First-principles data

Pd2AgAu3In3 [P-62m] | r2SCAN | mean Bader basin volume (Pd) 17.8 Å³ | mean Bader basin volume (Ag) 16.2 Å³ | mean Bader basin volume (Au) 20.4 Å³ | mean Bader basin volume (In) 16.7 Å³
AgNb3O8 (silver niobium oxide) [Ibam, orthorhombic], oxygen vacancy, 8j site at (0.11, 0.57, 0) | r2SCAN with HSE06 band edges (remark: further charges may be stable) | zero phonon line (hole capture at charge 0) 2.25 eV | relaxation energy (hole capture at charge 0) 0.67 eV | mean phonon energy (hole capture at charge 0) 60 meV | lower bound on the Huang Rhys factor (hole capture at charge 0) 11.2 | classical barrier to nonradiative capture (hole capture at charge 0) 0.94 eV | emission peak if radiative (hole capture at charge 0) 1.59 eV